formula; space group; functional; result
Fr2CoMnS4; Fddd; r2SCAN+SOC; "Fr orbital moment for magnetization along the b axis 0.002 Bohr magnetons; Co orbital moment for magnetization along the b axis 0.063 Bohr magnetons; Mn orbital moment for magnetization along the b axis 0.013 Bohr magnetons; orbital contribution to the Fr magnetic moment with spins oriented along the a axis 0.002 Bohr magnetons; orbital contribution to the Co magnetic moment with spins oriented along the a axis 0.070 Bohr magnetons; orbital contribution to the Mn magnetic moment with spins oriented along the a axis 0.002 Bohr magnetons"
Mn4Ir2GaSi; P-4m2; r2SCAN+SOC; "orbital magnetic moment of gallium with spins along c 0.002 Bohr magnetons; orbital magnetic moment of silicon with spins along c 0.005 Bohr magnetons; orbital contribution to the Ga magnetic moment with spins oriented along the a axis -0.001 Bohr magnetons; orbital contribution to the Si magnetic moment with spins oriented along the a axis 0.000 Bohr magnetons"
Zr2Co3; Cmce; r2SCAN+SOC; orbital magnetic moment of zirconium with spins along c -0.001 Bohr magnetons
TiMnFeSi; F-43m; r2SCAN+SOC; "orbital contribution to the Ti magnetic moment with spins oriented along the a axis -0.004 Bohr magnetons; orbital contribution to the Mn magnetic moment with spins oriented along the a axis 0.028 Bohr magnetons; orbital contribution to the Fe magnetic moment with spins oriented along the a axis 0.021 Bohr magnetons"
TiNiRhSn; I-4m2; r2SCAN+SOC; "orbital magnetic moment of nickel with spins along c 0.045 Bohr magnetons; orbital contribution to the Ni magnetic moment with spins oriented along the a axis 0.028 Bohr magnetons"
CoMn2N2; I4/mmm; r2SCAN+SOC; "orbital magnetic moment of cobalt with spins along c 0.065 Bohr magnetons; orbital contribution to the Co magnetic moment with spins oriented along the a axis 0.054 Bohr magnetons; orbital contribution to the N magnetic moment with spins oriented along the a axis 0.001 Bohr magnetons"
Y3Co4B4C3; I4/mmm; r2SCAN+SOC; "orbital magnetic moment of cobalt with spins along c 0.038 Bohr magnetons; orbital contribution to the Co magnetic moment with spins oriented along the a axis 0.062 Bohr magnetons"
BaCrRuP2; I-4m2; r2SCAN+SOC; "orbital magnetic moment of ruthenium with spins along c -0.005 Bohr magnetons; orbital magnetic moment of phosphorus with spins along c 0.003 Bohr magnetons; orbital contribution to the Ru magnetic moment with spins oriented along the a axis -0.005 Bohr magnetons; orbital contribution to the P magnetic moment with spins oriented along the a axis 0.001 Bohr magnetons"
TiTaFe4; P-3m1; r2SCAN+SOC; "orbital magnetic moment of titanium with spins along c -0.011 Bohr magnetons; orbital contribution to the Ti magnetic moment with spins oriented along the a axis -0.020 Bohr magnetons"
ZrFeIn5; P4/mmm; r2SCAN+SOC; "orbital magnetic moment of iron with spins along c 0.065 Bohr magnetons; orbital contribution to the Fe magnetic moment with spins oriented along the a axis 0.082 Bohr magnetons"
ZrFe2CP; Cmcm; r2SCAN+SOC; Fe orbital moment for magnetization along the b axis 0.047 Bohr magnetons
Hf2CrIr; P4/mmm; r2SCAN+SOC; "orbital magnetic moment of chromium with spins along c -0.038 Bohr magnetons; orbital contribution to the Cr magnetic moment with spins oriented along the a axis -0.046 Bohr magnetons; orbital contribution to the Ir magnetic moment with spins oriented along the a axis 0.011 Bohr magnetons"
K2AgCl2F2; Cmce; r2SCAN+SOC; "orbital contribution to the Ag magnetic moment with spins oriented along the a axis 0.062 Bohr magnetons; orbital contribution to the F magnetic moment with spins oriented along the a axis -0.004 Bohr magnetons; orbital magnetic moment of silver with spins along c 0.074 Bohr magnetons; orbital magnetic moment of fluorine with spins along c -0.003 Bohr magnetons"
ScMoFe4; F-43m; r2SCAN+SOC; "orbital contribution to the Sc magnetic moment with spins oriented along the a axis -0.004 Bohr magnetons; orbital contribution to the Mo magnetic moment with spins oriented along the a axis 0.049 Bohr magnetons; orbital contribution to the Fe magnetic moment with spins oriented along the a axis 0.039 Bohr magnetons"
ScCrPt4Ga2; P4/mmm; r2SCAN+SOC; orbital contribution to the Pt magnetic moment with spins oriented along the a axis -0.005 Bohr magnetons
CrRhAl2; Fm-3m; r2SCAN+SOC; "orbital contribution to the Rh magnetic moment with spins oriented along the a axis -0.002 Bohr magnetons; orbital contribution to the Al magnetic moment with spins oriented along the a axis 0.002 Bohr magnetons"
Ac3AlVS7; P6_3; r2SCAN+SOC; "orbital magnetic moment of vanadium with spins along c -0.022 Bohr magnetons; orbital contribution to the V magnetic moment with spins oriented along the a axis -0.025 Bohr magnetons"
TaCrP; Pnma; r2SCAN+SOC; "Ta orbital moment for magnetization along the b axis -0.007 Bohr magnetons; orbital contribution to the Ta magnetic moment with spins oriented along the a axis -0.004 Bohr magnetons"
FeIr3; Pmmm; r2SCAN+SOC; orbital magnetic moment of iron with spins along c 0.111 Bohr magnetons
CoPd5P; P4/mmm; r2SCAN+SOC; "orbital magnetic moment of cobalt with spins along c 0.090 Bohr magnetons; orbital contribution to the Co magnetic moment with spins oriented along the a axis 0.077 Bohr magnetons"
Fe2CoAl; Immm; r2SCAN+SOC; "Co orbital moment for magnetization along the b axis 0.063 Bohr magnetons; orbital magnetic moment of cobalt with spins along c 0.045 Bohr magnetons"
ZrFe4Al; F-43m; r2SCAN+SOC; "orbital contribution to the Zr magnetic moment with spins oriented along the a axis -0.017 Bohr magnetons; orbital contribution to the Fe magnetic moment with spins oriented along the a axis 0.042 Bohr magnetons; orbital contribution to the Al magnetic moment with spins oriented along the a axis 0.002 Bohr magnetons"
YFe2Al2B; P4/mmm; r2SCAN+SOC; orbital magnetic moment of iron with spins along [1 −1 0] 0.047 Bohr magnetons
CrRh2Cu; Pmmm; r2SCAN+SOC; "orbital magnetic moment of copper with spins along c 0.005 Bohr magnetons; Cu orbital moment for magnetization along the b axis 0.003 Bohr magnetons"
VNiIr2; R-3m; r2SCAN+SOC; "orbital magnetic moment of iridium with spins along c 0.001 Bohr magnetons; orbital contribution to the Ir magnetic moment with spins oriented along the a axis 0.002 Bohr magnetons"
Ta6MnFe; I4/mmm; r2SCAN+SOC; "orbital magnetic moment of iron with spins along c 0.050 Bohr magnetons; orbital contribution to the Mn magnetic moment with spins oriented along the a axis 0.002 Bohr magnetons; orbital contribution to the Fe magnetic moment with spins oriented along the a axis 0.058 Bohr magnetons"
K2CoO3; Cmcm; r2SCAN+SOC; "orbital magnetic moment of cobalt with spins along c 0.043 Bohr magnetons; orbital contribution to the Co magnetic moment with spins oriented along the a axis 0.040 Bohr magnetons"
CoNiRh; Imm2; r2SCAN+SOC; "orbital magnetic moment of cobalt with spins along c 0.088 Bohr magnetons; orbital magnetic moment of nickel with spins along c 0.059 Bohr magnetons; Co orbital moment for magnetization along the b axis 0.084 Bohr magnetons; Ni orbital moment for magnetization along the b axis 0.052 Bohr magnetons"
MoFe4Pt; F-43m; r2SCAN+SOC; "orbital contribution to the Fe magnetic moment with spins oriented along the a axis 0.046 Bohr magnetons; orbital contribution to the Pt magnetic moment with spins oriented along the a axis 0.045 Bohr magnetons"
TaFe4Al; F-43m; r2SCAN+SOC; "orbital contribution to the Ta magnetic moment with spins oriented along the a axis -0.044 Bohr magnetons; orbital contribution to the Fe magnetic moment with spins oriented along the a axis 0.050 Bohr magnetons"
Sc2Co; I4/mcm; r2SCAN+SOC; orbital magnetic moment of cobalt with spins along c 0.036 Bohr magnetons
CrRu2Ir; Pnma; r2SCAN+SOC; "orbital contribution to the Cr magnetic moment with spins oriented along the a axis 0.032 Bohr magnetons; orbital contribution to the Ir magnetic moment with spins oriented along the a axis -0.004 Bohr magnetons; Cr orbital moment for magnetization along the b axis 0.030 Bohr magnetons"